Simulation summary

[r2SCAN with spin–orbit coupling] Ca3LaSb3 (P213): energy separation between the VBM and the split-off band = 0.52 eV, spin splitting of the valence band = 0.00 meV, magnitude of the conduction-band spin splitting = 16 meV
[r2SCAN with spin–orbit coupling] cubic RbSrIrH6 (rubidium strontium iridium hydride) (F-43m, No. 216): energy separation between the VBM and the split-off band = 0.59 eV, spin splitting of the valence band = 0.00 meV, magnitude of the conduction-band spin splitting = 0.00 meV, conduction-band spin-splitting coefficient α = 0.09 eV Å